First-principles data

Task: estimate the HSE06 with independent particles, at long wavelengths result for Pr₂BaTe₂F₄ [I4/mmm] (wavelength: 193).
Answer: HSE06 independent-particle refractive index in the long-wavelength limit 2.41 and zero-frequency IPA birefringence from the HSE06 band structure 0.244